crystal; symmetry; theory; result
KRuInH6; P312, #149; DFT (r2SCAN); "average Bader volume per K atom 22.6 Å3; average Bader volume per Ru atom 17.2 Å3; average Bader volume per In atom 18.7 Å3; average Bader volume per H atom 9.1 Å3"
Mn2TiSe4; Cm, #8; DFT (r2SCAN); "elastic constant C11 83.3 GPa; elastic constant C12 29.3 GPa; elastic constant C13 31.8 GPa; elastic constant C22 111 GPa; elastic constant C23 32.3 GPa; elastic constant C33 89.5 GPa"
Ta2VO6; P4_2/mnm, #136; r2SCAN+U; average linear coefficient of thermal expansion (CTE) at 1300 K 5.6 10⁻⁶/K
ordered W0.875Mo0.125; Im-3m, #229; DFT (r2SCAN); "color coordinate L* 79; colour parameter a* -2; CIELAB b* 3; colour coordinate C* (CIELAB) 3"